First-principles data

K4Mn3Cl10 (space group I4/mmm); r2SCAN+U+rVV10; electron density of states mass 2.6 m_e; effective density of conduction states at 300 K 1e+20 per cm³; distance to the next conduction band of its spin 0.01 eV; hole mass 5.7 m_e; hole density of states mass 4.6 m_e; effective density of valence states at 300 K 2.5e+20 per cm³
AgInGa2Br8 (space group No. 147); r2SCAN+rVV10; electron density of states mass 0.42 m_e; effective density of conduction states at 300 K 6.7e+18 per cm³; distance to the next conduction band 0.75 eV; hole mass 3.5 m_e; hole density of states mass 6.8 m_e; effective density of valence states at 300 K 4.4e+20 per cm³
CsRbSiSe2S (space group C2/m); r2SCAN+rVV10; electron density of states mass 1.5 m_e; effective density of conduction states at 300 K 4.5e+19 per cm³; distance to the next conduction band 0.55 eV; hole mass 3.6 m_e; hole density of states mass 5.1 m_e; effective density of valence states at 300 K 2.9e+20 per cm³
C8H9NO2S (space group No. 2); r2SCAN+rVV10; electron density of states mass 4.7 m_e; effective density of conduction states at 300 K 2.5e+20 per cm³; distance to the next conduction band 0.11 eV; hole mass 11 m_e; hole density of states mass 10 m_e; effective density of valence states at 300 K 8.4e+20 per cm³
open-framework silicon (Si24); DFT-r2SCAN; electron density of states mass 0.87 m_e; effective density of conduction states at 300 K 2e+19 per cm³; distance to the next conduction band 0.09 eV; hole mass 0.30 m_e; hole density of states mass 0.81 m_e; effective density of valence states at 300 K 1.8e+19 per cm³ [measured: Si (phase not stated): hole mass = 0.16 m_e (smallest effective mass)]
AlPO4 (space group I-4); DFT-r2SCAN; electron density of states mass 0.56 m_e; effective density of conduction states at 300 K 1.1e+19 per cm³; distance to the next conduction band 3.13 eV; hole mass 5.9 m_e; hole density of states mass 8.8 m_e; effective density of valence states at 300 K 6.6e+20 per cm³
CaTaWO6 (space group No. 102); r2SCAN+U; electron density of states mass 3.3 m_e; effective density of conduction states at 300 K 1.5e+20 per cm³; distance to the next conduction band of its spin 0.00 eV; distance to the conduction bottom of the other spin 0.37 eV; hole mass 12 m_e; hole density of states mass 11 m_e
NaLiWS4 (space group No. 63); r2SCAN+rVV10; electron density of states mass 1.6 m_e; effective density of conduction states at 300 K 5.2e+19 per cm³; distance to the next conduction band 0.40 eV; hole mass 1.4 m_e; hole density of states mass 1.3 m_e; effective density of valence states at 300 K 3.6e+19 per cm³
KCaCrBr6 (space group No. 163); r2SCAN+U+rVV10; electron density of states mass 13 m_e; effective density of conduction states at 300 K 1.2e+21 per cm³; distance to the next conduction band of its spin 0.00 eV; distance to the conduction bottom of the other spin 1.54 eV; hole mass 9.4 m_e; hole density of states mass 11 m_e
cubic Sr2CdWO6; DFT-r2SCAN; electron density of states mass 5.0 m_e; effective density of conduction states at 300 K 2.8e+20 per cm³; distance to the next conduction band 0.50 eV; hole mass 0.72 m_e; hole density of states mass 7.9 m_e; effective density of valence states at 300 K 5.6e+20 per cm³
UBr4Cl (space group No. 2); r2SCAN+rVV10; electron density of states mass 21 m_e; effective density of conduction states at 300 K 2.4e+21 per cm³; distance to the next conduction band of its spin 0.00 eV; hole density of states mass 26 m_e; effective density of valence states at 300 K 3.4e+21 per cm³; distance to the next valence band of its spin 0.00 eV
Rb2NiS2 (space group No. 71); r2SCAN+rVV10; electron density of states mass 4.2 m_e; effective density of conduction states at 300 K 2.2e+20 per cm³; distance to the next conduction band 2.21 eV; hole mass 2.4 m_e; hole density of states mass 4.4 m_e; effective density of valence states at 300 K 2.4e+20 per cm³
Sr3AlP3 (space group Pnma); r2SCAN+rVV10; electron density of states mass 0.52 m_e; effective density of conduction states at 300 K 9.4e+18 per cm³; distance to the next conduction band 0.20 eV; hole mass 0.85 m_e; hole density of states mass 1.2 m_e; effective density of valence states at 300 K 3.4e+19 per cm³
Cs2ReOCl5 (space group No. 107); r2SCAN+rVV10; electron density of states mass 7.0 m_e; effective density of conduction states at 300 K 4.6e+20 per cm³; distance to the next conduction band 0.00 eV; hole mass 3.0 m_e; hole density of states mass 6.4 m_e; effective density of valence states at 300 K 4.1e+20 per cm³
NaTbP4O12 (space group No. 14); DFT-r2SCAN; electron density of states mass 0.55 m_e; effective density of conduction states at 300 K 1e+19 per cm³; distance to the next conduction band 0.51 eV; hole mass 8.1 m_e; hole density of states mass 9.9 m_e; effective density of valence states at 300 K 7.8e+20 per cm³
NaBaAgH4 (space group No. 156); DFT-r2SCAN; electron density of states mass 2.1 m_e; effective density of conduction states at 300 K 7.7e+19 per cm³; distance to the next conduction band 0.21 eV; hole mass 1.3 m_e; hole density of states mass 3.3 m_e; effective density of valence states at 300 K 1.5e+20 per cm³
MgGaAlO4 (space group No. 74); DFT-r2SCAN; electron density of states mass 0.35 m_e; effective density of conduction states at 300 K 5.2e+18 per cm³; distance to the next conduction band 2.14 eV; hole mass 1.8 m_e; hole density of states mass 4.4 m_e; effective density of valence states at 300 K 2.3e+20 per cm³
Sr3Ca3TiS8 (space group No. 166); r2SCAN+rVV10; electron density of states mass 5.8 m_e; effective density of conduction states at 300 K 3.5e+20 per cm³; distance to the next conduction band 0.01 eV; hole mass 1.4 m_e; hole density of states mass 2.3 m_e; effective density of valence states at 300 K 8.6e+19 per cm³
TlSmGeS4 (space group No. 11); r2SCAN+rVV10; electron density of states mass 0.92 m_e; effective density of conduction states at 300 K 2.2e+19 per cm³; distance to the next conduction band 0.39 eV; hole mass 1.1 m_e; hole density of states mass 1.7 m_e; effective density of valence states at 300 K 5.6e+19 per cm³
NaMoO(PO4) (space group No. 15); r2SCAN+U; electron density of states mass 7.2 m_e; effective density of conduction states at 300 K 4.8e+20 per cm³; distance to the next conduction band of its spin 0.00 eV; hole mass 0.41 m_e; hole density of states mass 5.9 m_e; effective density of valence states at 300 K 3.6e+20 per cm³
Li2MnWO6 (space group No. 146); r2SCAN+U; electron density of states mass 1.4 m_e; effective density of conduction states at 300 K 4e+19 per cm³; distance to the next conduction band of its spin 0.20 eV; hole mass 6.1 m_e; hole density of states mass 12 m_e; effective density of valence states at 300 K 1.1e+21 per cm³
C9H5N3 (space group No. 14); r2SCAN+rVV10; electron density of states mass 7.8 m_e; effective density of conduction states at 300 K 5.5e+20 per cm³; distance to the next conduction band 0.00 eV; hole mass 4.9 m_e; hole density of states mass 5.5 m_e; effective density of valence states at 300 K 3.2e+20 per cm³
Sr2Ag2IrO6 (space group No. 12); DFT-r2SCAN; electron density of states mass 4.8 m_e; effective density of conduction states at 300 K 2.6e+20 per cm³; distance to the next conduction band of its spin 0.34 eV; hole mass 2.1 m_e; hole density of states mass 2.2 m_e; effective density of valence states at 300 K 8.2e+19 per cm³
vanadyl difluoride (VOF2) (space group No. 3); r2SCAN+U; electron density of states mass 8.9 m_e; effective density of conduction states at 300 K 6.6e+20 per cm³; distance to the next conduction band of its spin 0.02 eV; hole density of states mass 24 m_e; effective density of valence states at 300 K 2.9e+21 per cm³; distance to the next valence band of its spin 0.01 eV
Rb2NaRhCl6 (space group No. 164); r2SCAN+rVV10; electron density of states mass 4.6 m_e; effective density of conduction states at 300 K 2.4e+20 per cm³; distance to the next conduction band 0.31 eV; hole mass 5.5 m_e; hole density of states mass 8.6 m_e; effective density of valence states at 300 K 6.3e+20 per cm³
Sr2OBr2 (space group No. 72); r2SCAN+rVV10; electron density of states mass 0.37 m_e; effective density of conduction states at 300 K 5.6e+18 per cm³; distance to the next conduction band 1.31 eV; hole mass 4.4 m_e; hole density of states mass 6.8 m_e; effective density of valence states at 300 K 4.4e+20 per cm³
bismuth orthovanadate (BiVO4) (space group No. 52); DFT-r2SCAN; electron density of states mass 6.7 m_e; effective density of conduction states at 300 K 4.3e+20 per cm³; distance to the next conduction band 0.00 eV; hole mass 2.1 m_e; hole density of states mass 3.7 m_e; effective density of valence states at 300 K 1.8e+20 per cm³
RbPbPaS4 (space group No. 74); r2SCAN+rVV10; electron density of states mass 10 m_e; effective density of conduction states at 300 K 8.3e+20 per cm³; distance to the next conduction band 0.00 eV; hole mass 0.68 m_e; hole density of states mass 0.67 m_e; effective density of valence states at 300 K 1.4e+19 per cm³
C4H9N3O6 (space group No. 1); r2SCAN+rVV10; electron density of states mass 11 m_e; effective density of conduction states at 300 K 9.2e+20 per cm³; distance to the next conduction band 0.10 eV; hole density of states mass 21 m_e; effective density of valence states at 300 K 2.5e+21 per cm³; distance to the next valence band 0.07 eV
C10H20N6NiO8S2 (space group No. 2); r2SCAN+rVV10; electron density of states mass 8.9 m_e; effective density of conduction states at 300 K 6.7e+20 per cm³; distance to the next conduction band 1.69 eV; hole mass 12 m_e; hole density of states mass 13 m_e; effective density of valence states at 300 K 1.2e+21 per cm³
KCdCo2Cl8 (space group No. 2); r2SCAN+U+rVV10; electron density of states mass 7.7 m_e; effective density of conduction states at 300 K 5.4e+20 per cm³; distance to the next conduction band of its spin 2.58 eV; hole mass 16 m_e; hole density of states mass 10 m_e; effective density of valence states at 300 K 8e+20 per cm³
C14H10FN3O (space group No. 2); r2SCAN+rVV10; electron density of states mass 4.8 m_e; effective density of conduction states at 300 K 2.6e+20 per cm³; distance to the next conduction band 0.26 eV; hole mass 5.7 m_e; hole density of states mass 7.8 m_e; effective density of valence states at 300 K 5.4e+20 per cm³